Calculated properties

compound, symmetry, theory, root mean square displacement (RMSD) of sulfur atoms along a single axis at 0 K [pm], root mean square displacement (RMSD) of sulfur atoms along a single axis at room temperature [pm], root mean square displacement (RMSD) of silver atoms along a single axis at 0 K [pm], root mean square displacement (RMSD) of silver atoms along a single axis at room temperature [pm], root mean square displacement (RMSD) of tin atoms along a single axis at 0 K [pm], root mean square displacement (RMSD) of tin atoms along a single axis at room temperature [pm]
BaAg₂SnS₄, #23, r2SCAN, 5.7, 11.9, 5.4, 16.6, 4.0, 10.5